[r2SCAN+rVV10 with HSE06 band edges] GaAl2Sb3 in Cc, interstitial Sb, in the growth that favours it most: formation energy with the Fermi level at midgap = 3.40 eV
[r2SCAN meta-GGA] K3PtF7 in P4/mbm: m*_DOS (electrons) = 17 mₑ, effective DOS N_c (T = 300 K) = 1.8e+21 cm⁻³, energy difference between the first and second conduction bands = 0.00 eV, effective mass (holes) = 14 mₑ, hole density-of-states effective mass = 21 mₑ, effective density of states at the valence band edge at 300 K = 2.3e+21 cm⁻³
[r2SCAN meta-GGA] barium titanium oxide (Ba4Ti3O10) in #42, (120) surface, terminated by half a plane of O, with BaO, Ti, half a plane of O, BaO, 2 O, Ti, half a plane of O and BaO beneath, from the bulk band edges: surface EA = 2.5 eV
[r2SCAN meta-GGA] yttrium nickel phosphide (Y2Ni3P4) in #115: resistivity–mean free path product along the worst axis = 29.9 ×10⁻¹⁶ Ω m²
[r2SCAN+SOC] BaMg4Ge3 in P4/mmm, electrons (remark: The undoped crystal's own electrons and holes change the coefficient by 10 μV/K or more up to 10²⁰ per cm³ at 300 K, up to 10²⁰ at 600 K and up to 10²⁰ at 900 K, and the second set's often at heavier doping and lower temperature too. Those values, of which some even have their sign reversed, hang on the overlap, and on giving electrons and holes the same relaxation time. r2SCAN can close a real gap. HSE06 gives these bands no gap): largest ratio of power factor to scattering time at 600 K = 14 ×10¹⁰ W/(m K² s), largest ratio of power factor to scattering time at 900 K = 26 ×10¹⁰ W/(m K² s)
[r2SCAN+rVV10] Y4SnPSe2 in #10: interband imaginary permittivity ε″ at 3 eV = 8.6, interband imaginary permittivity ε″ at 5 eV = 7.2
[r2SCAN+rVV10] cubic ZrRu (100)/cubic ZnTe (110) interface (remark: this method failed a lab check: work of separation): work of separation = 2.14 J m-2
[HSE06 hybrid DFT] Bi3ScS6 in R-3: formation energy per atom = -0.8 eV per atom
[r2SCAN meta-GGA] a-Al2O3–B2O3–CaO (65.2 mol% Al2O3, 13.4 mol% B2O3, 21.4 mol% CaO) (remark: a learned potential made the glass): static dielectric constant = 8.373
[r2SCAN meta-GGA] La-Cu-In compound La3Cu2In4 in #12: magnetization = 0.032 T, spin polarization P at the Fermi energy = 37 %
[r2SCAN meta-GGA] bismuth magnesium aluminum oxide (BiMg2AlO6) in #146: bulk modulus divided by modulus of rigidity = 1.74, v_l = 7.13 km/s, v_t = 4.07 km/s, mean sound speed = 4.52 km/s, Debye temp. = 613 K, minimum lattice contribution to the thermal conductivity = 1.8 W/mK
[r2SCAN+rVV10] hafnium selenide (Hf2Se3) in #9: plasma energy along the a direction = 3.64 eV, ω_p (E ∥ b) = 3.80 eV, ω_p,c = 1.50 eV, maximum plasma frequency over all directions = 3.80 eV